Simulation summary

We ran DFT (r2SCAN) on Co2RhIr2 in Cmmm and found that its density of states at the Fermi level is 1.01 per eV per atom. When the Tm(Sc) defect in MgAgAs-type ScAuSn (under the most favorable growth conditions for the defect) is calculated with r2SCAN with HSE06 band edges, the formation energy in the 0 charge state with the Fermi level at the valence band maximum is 0.12 eV. We ran DFT (r2SCAN) on tetragonal Ba₂TaO₄ in I4/mmm, no. 139 and found that its α²F-weighted log-average phonon energy from r2SCAN is 24.0 meV, its clean-limit London penetration depth (r2SCAN) is 68 nm, its clean-limit coherence length (r2SCAN) is 2584 nm and its λ⟨ω²⟩ (r2SCAN) is 467 meV². We ran r2SCAN+rVV10 on Na2TlOsBr8 in P2/m and found that its hole DOS mass m_dh is 4.8 m_0, its effective density of states at the valence band edge at 300 K is 2.6e+20 per cm³ and its energy separation to the next valence band of the same spin is 0.26 eV. When Cu3TaTe2Se2 in Cmm2 is calculated with HSE06 with spin-orbit coupling, the ΔE_g (smallest vertical gap minus band gap, HSE06 with SOC) is 0.62 eV and the HSE06 energy gap without minus with spin-orbit interaction is 0.10 eV. We ran LDA+U on trigonal Na₂SnF₆ in P3̄1m, no. 162 and found that its average electron effective mass is 0.66 m_0. When tetragonal ScZrAs₂ in P4/mmm, no. 123 is calculated with DFT (r2SCAN), the Sc–As nearest-neighbor distance is 2.73 Å and the Zr–As nearest-neighbor distance is 2.73 Å. When monoclinic CsAgCu₂S₂ in C2/m, no. 12 is calculated with DFT (r2SCAN), the r2SCAN gap without SOC is 1.84 eV. When P4̄m2 CdZnTe₂(100) [zincblende (110)]/Pnma GeSe(001) is calculated with r2SCAN+rVV10, the ideal work of separation is 0.269 J/m^2, the shortest distance across the interface is 2.66 Å and the interface dipole (ID) is 0.0477 eV. When Y2Zn3Sn3 in Pmmm is calculated with DFT (r2SCAN), the unscreened free-carrier plasma energy ħω_p is 5.60 eV, the lowest unscreened intraband plasma energy over electric-field directions is 5.33 eV, the lowest-energy plasmon is 13.74 eV, the quasi-static Q_LSPR (−ε_1/ε_2) at 633 nm is 0.49, the total solar absorptance of an opaque surface is 29 % and the visible light transmittance of a 10 nm film is 17 %. When rhombohedral Ca₂BiS in R3̄m, no. 166 is calculated with r2SCAN+rVV10, the magnitude of the Bi quadrupole coupling constant is 666 MHz, the highest Bi NQR frequency is 111 MHz, the main component V_zz of the EFG tensor at S is -0.31 ×10²¹ V/m², the η of the EFG at S is 0.00, the magnitude of the S quadrupole coupling constant is 0.525 MHz and the highest S NQR frequency is 0.262 MHz. We ran PBEsol+DMFT at 600 K with a fixed double counting, paramagnetic on Zr4Co4Si7 in I4/mmm and found that its DMFT-calculated electronic gap of the paramagnet is 0.0 eV, its effective mass enhancement from dynamical mean-field theory is 1.14, its electronic specific heat coefficient γ per formula unit from dynamical mean-field theory is 16.2 mJ/(mol K²), its equal-time local moment from DMFT is 1.356 μB and its DMFT local moment m_loc on long timescales is 0.08 μB. We ran PBEsol with spin–orbit coupling on MnP-type ZrTe in Pnma and found that its median phonon energy weighted by contribution to the resistivity at 77 K is 12 meV. We ran hybrid DFT (HSE06) on monoclinic RbYFeBr₆ in C2, no. 5 and found that its theoretical E_g (direct) is 3.83 eV. When triclinic AgGa₄P₃Se₂ in P1, no. 1 is calculated with r2SCAN+rVV10, the theoretical E_gap is 1.23 eV. We ran r2SCAN+rVV10 on C10H10LiNO3 in C2 and found that its m_h* along b is 4.8 m_0, its m*_h (6° off [101]) is 10 m_0 and its m*_h (3° off [101̄]) is 25 m_0. We ran DFT (r2SCAN) on orthorhombic V₃GeN in Cmcm, no. 63 and found that its absorption cross section per unit volume of a small sphere in water from 400 to 700 nm is 16 μm²/μm³ and its absorption cross section per unit volume of a small sphere in water from 700 to 1350 nm is 4.1 μm²/μm³. We ran DFT (r2SCAN) on Co3Pt2 in Fdd2 and found that its mean Bader effective charge Q_B of Co is 0.44 e and its mean Bader effective charge Q_B of Pt is -0.66 e. When the neutral V(Cu) defect in triclinic Gd₃CuO₆ in P1̄, no. 2 (Cu-rich conditions) is calculated with DFT (r2SCAN), the unrelaxed defect formation energy is 6.09 eV and the change in net magnetic moment is 1 μB. When BaSrMnTe3 in Cmcm is calculated with r2SCAN+rVV10, the average electron effective mass is 0.54 m_0. When monoclinic K₃Sm₂ErO₆ in C2/m, no. 12 is calculated with DFT (r2SCAN), the Er–O nearest-neighbor distance is 2.29 Å, the Sm–O nearest-neighbor distance is 2.37 Å and the K–O nearest-neighbor distance is 2.77 Å. When tetragonal Mg₆AlGa in P4/mmm, no. 123 is calculated with HSE12, the electronic DOS in a window of about ±0.2 eV centered on the Fermi energy is 0.326 states/eV per atom. When orthorhombic ScMn₂B₄ in Immm, no. 71 is calculated with DFT (r2SCAN), the 44 component of the elastic stiffness tensor in Voigt notation is 208 GPa, the 55 component of the elastic stiffness tensor in Voigt notation is 196 GPa and the 66 component of the elastic stiffness tensor in Voigt notation is 203 GPa. When KScGe2Cl8 in P-1 is calculated with r2SCAN+rVV10, the main component V_zz of the EFG tensor at K is -1.97 ×10²¹ V/m², the η of the EFG at K is 0.32, the magnitude of the K quadrupole coupling constant is 2.87 MHz, the highest K NQR frequency is 1.46 MHz, the main component V_zz of the EFG tensor at Sc is -4.05 ×10²¹ V/m² and the η of the EFG at Sc is 0.14.